DFT results

Ir3Si4 in Pnma, neutral Si vacancy, site 4c at 0.45 0.25 0.97, Si-rich | DFT (r2SCAN) | formation energy: 1.4 eV
ZnRhSb in F-43m, neutral vacant antimony site, relative to the pure elements, supercell of 24 atoms | SevenNet-0 (machine-learned potential) | formation energy: 3.1 eV
Mg3Zn2Sn in P4/mmm, neutral Zn vacancy, 54-atom cell, from the pure elements | vdW-DF3-opt1 (remark: doubtful: it includes the strain energy of another functional's geometry) | formation energy: 0.3 eV
Ca2Ni3GaGe4 in P-4m2, neutral Ni vacancy (5-fold site), 30-atom cell, from the pure elements | DFT-PBEsol | formation energy: 1.1 eV
Rh5CrMg2B2 in P4/mbm, neutral vacant magnesium site, Mg-rich chemical potentials | DFT (r2SCAN) | formation energy: 3.1 eV
InSc5N6 in Pmmm, neutral vacant scandium site (site 2 of 3), relative to the pure elements, supercell of 48 atoms | SCAN+rVV10 (remark: doubtful: it includes the strain energy of another functional's geometry) | formation energy: 10.0 eV